Simulation summary

| Compound | Symmetry | Case | Functional | Magnetic moment [μB/atom] | observed |
|---|---|---|---|---|---|
| FeNbB<sub>2</sub> | Pnma, orthorhombic | - | DFT-r2SCAN | 0.00 | - |
| hcp Co | - | - | DFT (LDA) | 1.61 | saturation moment per atom = 1.7 μB (bulk) |
| MgTiAu6 | C2/m | - | DFT-r2SCAN | 0.00 | - |
| SnNiF<sub>6</sub> | R-3, rhombohedral | -3% uniaxial strain along [0001], other dimensions held | DFT-r2SCAN | 0.25 | - |
| β-FeB | Pnma | - | v2-sregTM | 0.61 | saturation moment per atom = 0.56 μB (extrapolated to 0 K) |
| Fe4Zn9 | I-43m | - | DFT-r2SCAN | 0.81 | - |
| Hf<sub>3</sub>Pb<sub>4</sub>TeO<sub>13</sub> | R3m, rhombohedral | - | DFT-r2SCAN | 0.00 | - |
| BiCe₂O₆ | I4/mmm | - | r²SCAN+rVV10 | 0.00 | - |
| Ag<sub>3</sub>Y<sub>5</sub> | P4/mmm, tetragonal | - | DFT-r2SCAN | 0.00 | - |
| Bi<sub>2</sub>Eu<sub>2</sub>RbCs | P4mm, tetragonal | - | r²SCAN+rVV10 | 2.33 | - |
| CrPN3 | Amm2 | - | DFT-r2SCAN | 0.00 | - |
| Zn<sub>2</sub>AgBa<sub>8</sub> | C2/m, monoclinic | - | DFT-r2SCAN | 0.08 | - |
| cubic perovskite PaBaO<sub>3</sub> | - | - | DFT-r2SCAN | 0.00 | - |
| zinc-blende ZnPo | - | - | HSE06+D3 | 0.00 | - |
| (100)-oriented CoTaZrSi<sub>2</sub> surface | I-4m2, tetragonal | 5.7 Å film | DFT-r2SCAN | 0.26 | - |
| ScTe4 | P4/mcc | - | r²SCAN+rVV10 | 0.00 | - |
| RuTiLaO<sub>6</sub> | P312, trigonal | - | r²SCAN+U | 0.00 | - |
| Cr<sub>2</sub>NiSe<sub>4</sub> | C2/m, monoclinic | - | DFT-r2SCAN | 0.00 | - |
| (110)-oriented InCoIrHf surface | F-43m, cubic | 4.5 Å film | DFT-HSE06 | 0.21 | - |
| BiYSe<sub>3</sub> | R3m, rhombohedral | - | HSE06+D3 | 0.00 | - |
| ZrMgSc<sub>14</sub> | Amm2, orthorhombic | - | DFT-r2SCAN | 0.13 | - |
| Co<sub>2</sub>Se<sub>3</sub> | - | thin film exposing the (0001) face, about 10 Å thick, with Cr for the outermost Co | DFT-r2SCAN | 0.32 | - |
| BiTe<sub>2</sub> | P-3m1, trigonal | - | optB86b-vdW | 0.00 | - |
| Pt<sub>2</sub>Mo | Immm, orthorhombic | - | DFT-r2SCAN | 0.00 | - |